- SiSbSe3 [No. 148]: rVV10 cell volume (hexagonal axes) 815.9 Å³, number of formula units Z 6
- Pb2HfSnO6 [No. 12]: vdW-DF-cx unit cell volume (20 atoms) 278.2 Å³